Simulation summary

[r2SCAN+rVV10] C₁₀H₈CdCl₂N₂ (Pban): stiffness matrix element C44 = 1.0 GPa, stiffness matrix element C55 = 1.9 GPa, stiffness matrix element C66 = 0.7 GPa
[DFT-r2SCAN] Mg3Pd2Al9 (Immm): electric field gradient (EFG) Vzz at palladium nuclei = 3.80 ×10²¹ V/m², Pd quadrupolar asymmetry parameter ηQ = 0.02, magnitude of CQ(Pd) = 60.6 MHz, highest ν_NQR(Pd) = 18.2 MHz
[DFT-r2SCAN] K₅Te (Pmmn), (011)-oriented surface (remark: perhaps lowered by a distortion): surface formation energy = 0.1 J m⁻²
[DFT-r2SCAN] Aurivillius-phase lead bismuth niobate (Cmc2₁): stiffness matrix element C11 = 110 GPa, stiffness matrix element C12 = 53.6 GPa, stiffness matrix element C13 = 30.9 GPa, stiffness matrix element C22 = 176 GPa, stiffness matrix element C23 = 10.8 GPa, stiffness matrix element C33 = 125 GPa
[DFT-r2SCAN] SrCoOSe (P6₃mc): valence-band separation Ev1 − Ev2 within the VBM spin channel = 0.00 eV
[DFT-r2SCAN] ScNbZn₄ (F4̄3m): average volume per atom = 16 Å^3/atom
[DFT-r2SCAN] YRhGa₃Ge (I4mm): bulk modulus B0 = 96 GPa
[DFT-r2SCAN] CaMgAg₄ (C2/m): Ca 3d contribution to N(EF) in states per eV per Ca atom = 0.51, Ag 4d contribution to N(EF) in states per eV per Ag atom = 0.027
[DFT-r2SCAN] V₄C₂Si (Cmcm): a-axis lattice constant = 3.037 angstrom, b lattice parameter = 9.735 angstrom, cell length c = 10.28 angstrom
[DFT-r2SCAN] La₅Ir₂AgIn₂ (P4/mbm): Drude plasma energy ħΩ_p = 2.29 eV, root-mean-square Fermi velocity = 3.25 ×10⁵ m/s, bulk resistivity × electron mean free path = 36.2 ×10⁻¹⁶ Ω m², lowest Drude plasma frequency = 1.58 eV, max. plasma freq. = 3.28 eV, ρ × λ (best axis) = 20.2 ×10⁻¹⁶ Ω m²
[DFT-r2SCAN] La4O4SeS2 (Amm2), at 300 K: median mean free path of heat-carrying phonons = 35 nm, κ-weighted median phonon speed = 2.5 km/s, median lifetime of heat-carrying phonons = 14 ps
[DFT-r2SCAN] Sr4Zr3O10 (Pbca): shear modulus = 73.1 GPa, E-modulus = 187 GPa, Poisson coefficient = 0.28, ρ = 5.27 g/cc, K = 144 GPa, universal elastic anisotropy (AU) = 0.08
[DFT-r2SCAN] Nb₂Ga₃Al₄ (C2/m): stiffness matrix element C44 = 94.2 GPa, stiffness matrix element C55 = 35.8 GPa, stiffness matrix element C66 = 85.3 GPa, stiffness matrix element C15 = -22.9 GPa, stiffness matrix element C25 = -13.2 GPa, stiffness matrix element C35 = 3.2 GPa
[r2SCAN+rVV10] a-Ge₃₅Te₂₇Se₃₈ (remark: a learned potential made the glass): mass density = 4.72 g/cc
[r2SCAN+rVV10] stannite Cu2HgSnSe4 (I-42m): bulk modulus B0 = 63 GPa
[DFT-r2SCAN] Ti₆GaN (R3̄): enthalpy of formation = -0.7 eV atom⁻¹